Simulation summary

When RhBiCaO$_6$ (space group P-31c, no. 163) is calculated with r2SCAN, the elastic tensor component C$_{11}$ is 214 GPa, the elastic tensor component C$_{12}$ is 116 GPa, the elastic tensor component C$_{13}$ is 64.8 GPa, the elastic tensor component C$_{33}$ is 92.3 GPa, the elastic tensor component C$_{44}$ is 46.2 GPa and the elastic tensor component C$_{15}$ is 12.2 GPa.
When BaCo$_3$P$_4$O$_{14}$ (space group P2$_1$/c, no. 14) is calculated with r2SCAN+U, the elastic tensor component C$_{44}$ is 40.3 GPa, the elastic tensor component C$_{55}$ is 51.3 GPa, the elastic tensor component C$_{66}$ is 48.7 GPa, the elastic tensor component C$_{15}$ is -3.3 GPa, the elastic tensor component C$_{25}$ is 13.4 GPa and the elastic tensor component C$_{35}$ is 3.5 GPa.
We ran r2SCAN on ThSe (space group Pm-3m, no. 221) and found that its elastic tensor component C$_{11}$ is 208 GPa, its elastic tensor component C$_{12}$ is 46.0 GPa and its elastic tensor component C$_{44}$ is 40.8 GPa.
We ran r2SCAN on Cr$_4$WNb (space group F-43m, no. 216) and found that its elastic tensor component C$_{11}$ is 334 GPa, its elastic tensor component C$_{12}$ is 232 GPa and its elastic tensor component C$_{44}$ is 95.7 GPa.
When Zn$_4$RuMg (space group Immm, no. 71) is calculated with r2SCAN, the elastic tensor component C$_{44}$ is 61.2 GPa, the elastic tensor component C$_{55}$ is 80.1 GPa and the elastic tensor component C$_{66}$ is 59.3 GPa.
When LuFe2B2 (space group I4/mmm) is calculated with r2SCAN, the elastic tensor component C$_{11}$ is 280 GPa, the elastic tensor component C$_{12}$ is 236 GPa, the elastic tensor component C$_{13}$ is 97.9 GPa, the elastic tensor component C$_{33}$ is 336 GPa, the elastic tensor component C$_{44}$ is 148 GPa and the elastic tensor component C$_{66}$ is 206 GPa.
We ran r2SCAN on Y3PdAgAuIn3 (space group P-6) and found that its elastic tensor component C$_{11}$ is 146 GPa, its elastic tensor component C$_{12}$ is 53.8 GPa, its elastic tensor component C$_{13}$ is 74.9 GPa, its elastic tensor component C$_{33}$ is 101 GPa and its elastic tensor component C$_{44}$ is 57.9 GPa.
We ran r2SCAN on NbScSi$_2$O$_8$ (space group I-4m2, no. 119) and found that its elastic tensor component C$_{11}$ is 419 GPa, its elastic tensor component C$_{12}$ is 76.0 GPa, its elastic tensor component C$_{13}$ is 155 GPa, its elastic tensor component C$_{33}$ is 491 GPa, its elastic tensor component C$_{44}$ is 111 GPa and its elastic tensor component C$_{66}$ is 58.8 GPa.
When InHg$_2$AgS$_4$ (space group I-42m, no. 121) is calculated with r2SCAN+rVV10, the elastic tensor component C$_{11}$ is 71.9 GPa, the elastic tensor component C$_{12}$ is 58.4 GPa, the elastic tensor component C$_{13}$ is 57.4 GPa, the elastic tensor component C$_{33}$ is 70.5 GPa, the elastic tensor component C$_{44}$ is 19.3 GPa and the elastic tensor component C$_{66}$ is 21.1 GPa.
When Ba2Nb2O7 (space group C2/m) is calculated with r2SCAN, the elastic tensor component C$_{46}$ is 15.6 GPa.
We ran r2SCAN+U on Mn2TiF8 (space group C2/m) and found that its elastic tensor component C$_{44}$ is 18.9 GPa, its elastic tensor component C$_{55}$ is 21.0 GPa, its elastic tensor component C$_{66}$ is 13.4 GPa, its elastic tensor component C$_{15}$ is -37.1 GPa, its elastic tensor component C$_{25}$ is -7.5 GPa and its elastic tensor component C$_{35}$ is -21.8 GPa.
We ran r2SCAN+U on WVMg$_2$O$_6$ (space group P1, no. 1) and found that its elastic tensor component C$_{45}$ is -3.4 GPa, its elastic tensor component C$_{46}$ is -1.6 GPa and its elastic tensor component C$_{56}$ is -4.6 GPa.
We ran r2SCAN+rVV10 on PdSiTe$_4$ (space group C2/m, no. 12) and found that its elastic tensor component C$_{11}$ is 50.0 GPa, its elastic tensor component C$_{12}$ is 25.5 GPa, its elastic tensor component C$_{13}$ is 20.9 GPa, its elastic tensor component C$_{22}$ is 105 GPa, its elastic tensor component C$_{23}$ is 41.6 GPa and its elastic tensor component C$_{33}$ is 118 GPa.
When cupromolybdite (Mo$_2$Cu$_3$O$_9$) is calculated with r2SCAN, the elastic tensor component C$_{44}$ is 31.8 GPa, the elastic tensor component C$_{55}$ is 18.5 GPa and the elastic tensor component C$_{66}$ is 30.6 GPa.
We ran r2SCAN on Mn$_5$NiS$_8$ (space group F-43m, no. 216) and found that its elastic tensor component C$_{11}$ is 93.9 GPa, its elastic tensor component C$_{12}$ is 63.7 GPa and its elastic tensor component C$_{44}$ is 39.2 GPa.
When AuIrLa$_2$ (space group P2$_1$/m, no. 11) is calculated with r2SCAN, the elastic tensor component C$_{46}$ is -2.3 GPa.